Simulation summary

DFT (PBEsol) gives tetragonal Cu$_{3}$MnNi$_{2}$Pd$_{2}$ (P4mm) a unit-cell volume of 96.79 Å³ and a number of formula units Z of 1.
r2SCAN meta-GGA gives tetragonal Ag$_{4}$GeMg$_{3}$ (I4/mmm) a unit-cell volume (Z = 2) of 284.3 Å³.
DFT (PBEsol) predicts that hexagonal GeNi$_{2}$ (P$\bar{6}$2m) has a unit-cell volume of 104.1 Å³ and a number of formula units Z of 3.
r2SCAN meta-GGA predicts that orthorhombic F$_{6}$KLiSi (Cmc2$_{1}$) has a unit-cell volume of 444.6 Å³, a number of formula units Z of 4 and a volume per atom of 12.35 Å³.